First-principles data

Calculations on WV2C3 [P6_3/mmc, hexagonal] with r2SCAN yield a unit cell volume (Z = 2) of 114.2 Å³.
Calculations on Nb4TaHfN6 [P3m1, trigonal] with PBE yield a cell volume V (12 atoms) of 131.1 Å³ and a volume per atom of 10.93 Å³.
Calculations on ScYS2 [P4/mmm, tetragonal] with PET-OMAD-S (machine-learned potential) yield a cell volume V (Z = 1) of 75.44 Å³.
With r2SCAN+rVV10, we obtain for In8SbP7 [P3m1] a unit cell volume of 424.0 Å³, a number of atoms in the cell of 16 and a volume per atom of 26.50 Å³.
Calculations on TiHfSe2Te2 [P3m1, trigonal] with optB88-vdW yield a unit-cell volume of 163.3 Å³ and a number of formula units Z of 1.
With rMS-RPBEl, we obtain for Al5Ni4Ta [P4/mmm, tetragonal] a unit cell volume (Z = 1) of 128.3 Å³.
With PBEsol, we obtain for CoTi4 [Ibam, orthorhombic] a volume of the unit cell of 306.4 Å³, a number of atoms in the cell of 20 and a volume per atom of 15.32 Å³.
Calculations on CsGaTe2 [C2/c] with r2SCAN yield a volume of the unit cell (16 atoms) of 672.8 Å³.
With r2SCAN, we obtain for TiSnO4 [F-43m, cubic] a unit-cell volume (Z = 4) of 633.7 Å³.
With PET-OMAD-S (machine-learned potential), we obtain for Bi2PbCd [I-42d, tetragonal] a cell volume of 623.4 Å³, a number of atoms in the cell of 16 and a volume per atom of 38.96 Å³.
With r2SCAN, we obtain for In2ZnGeN4 [Pc, monoclinic] a unit cell volume of 213.6 Å³, a number of atoms in the cell of 16 and a volume per atom of 13.35 Å³.
With r2SCAN+D4, we obtain for BCl3 [P63/m] a unit-cell volume (8 atoms) of 206.6 Å³.
Calculations on CaMgGe [P4/nmm] with PET-OMat-S+D3(BJ) (machine-learned potential) yield a unit cell volume (Z = 2) of 137.2 Å³.
Calculations on GaAlTeSe2 [Cm, monoclinic] with r2SCAN+D3(BJ) yield a unit cell volume (10 atoms) of 248.8 Å³.
With PBEsol, we obtain for VHf2CN2 [P3m1, trigonal] a volume of the unit cell of 64.05 Å³, a number of atoms in the cell of 6 and a volume per atom of 10.68 Å³.
With PBEsol, we obtain for half-Heusler HfCoBi [F-43m] a unit cell volume of 227.9 Å³, a number of formula units Z of 4 and a volume per atom of 18.99 Å³.